Q: What does MACE-MPA-0 (machine-learned potential) give for Zr2GaS4 (space group P2/m)?
A: The unit cell volume is 165.6 Å³ and the number of atoms in the cell is 7.

Q: What does DFT-r2SCAN give for SmRhIn2 (space group Cmcm)?
A: The unit cell volume is 353.8 Å³ and the number of atoms in the cell is 16.

Q: What does r²SCAN+rVV10 give for Hf(TeO3)2 (space group P21/c)?
A: The unit cell volume is 322.4 Å³, the number of formula units Z is 2 and the volume per atom is 17.91 Å³.

Task: estimate the DFT-r2SCAN result for Mg5Pt6Tl (space group P4/nmm).
Answer: unit cell volume 402.0 Å³ and number of atoms in the cell 24